crystal  space group  system  theory  remark  result
TaCr2  Fd-3m  -  PBEsol+DMFT  -  calculated energy band gap 0.00 eV
tetragonal LaPS4  I4_1/acd  -  r2SCAN+rVV10  -  average electron effective mass 3.50 m0
Sr2CaP2  Cmc21  at 600 K  r2SCAN+rVV10  -  force from third-order IFCs as % of that from second-order IFCs at classical thermal displacements 24; percent 4-phonon contribution to τ⁻¹ of heat-carrying phonons 9; percentage of lattice thermal conductivity from wave-like tunnelling 20
tetragonal NbCo5Al4  P4/mmm  -  DFT-r2SCAN  -  magnetic moment per atom 0.00 μ_B/atom
monoclinic La3SbO3  C2/m  -  r2SCANh  -  magnetic moment per atom 0.00 μ_B/atom
tetragonal TaCo3  I4/mmm  -  DFT-r2SCAN  -  magnetic moment per atom 0.74 μ_B/atom
monoclinic In2P2O7  P2_1/c  -  DFT-r2SCAN  -  D_calc 4.15 g cm⁻³
monoclinic Mg4NF5  C2/m  -  DFT-r2SCAN  -  single-crystal elastic constant C46 9.3 GPa
Ba3HfTi2O9  Amm2  -  DFT-r2SCAN  -  calculated energy band gap 3.00 eV
cubic K4Pa3NpO12  Im-3m  -  DFT-r2SCAN  -  Np-projected spin moment magnitude from a calculation with spin-orbit coupling 1.71 μB
monoclinic AlGa2P2Sb  Cm  -1% isotropic strain within the (100) plane  DFT-PBEsol  -  strain energy 2.237 meV per atom; direction-averaged in-plane stress σip (positive for tension) -1.575 GPa
tetragonal TiS2  I4_1/amd  Mn_Ti center, 1 of 8 replaced  PBEsol+SOC  -  total spin moment per cell 2.938 μB; largest local magnetic moment (spin contribution) 2.646 μB; magnitude of the largest atomic orbital magnetic moment 0.001 μB
orthorhombic ZrTi2Nb  Pmma  -  DFT-r2SCAN  -  imaginary part of the interband dielectric function at 0.5 eV 83; imaginary part of the interband dielectric function at 0.75 eV 78; imaginary part of the interband dielectric function at 1 eV 60; imaginary part of the interband dielectric function at 1.25 eV 44; imaginary part of the interband dielectric function at 1.5 eV 32; imaginary part of the interband dielectric function at 2 eV 24
GaSb  -  Sn migration by the interstitial mechanism, zinc-blende, charge +2  DFT-HSE06  -  energy barrier for migration in three dimensions 1.52 eV
film of Ta2O5 (100) on 1L-WS2  -  -  r2SCAN+rVV10  this method missed its lab check  cross-plane DC dielectric constant of the film 28.1
tetragonal Ag2BeSiSe4  I-4  -  r2SCAN, without spin-orbit coupling, over all directions  -  average electron effective mass 0.18 m0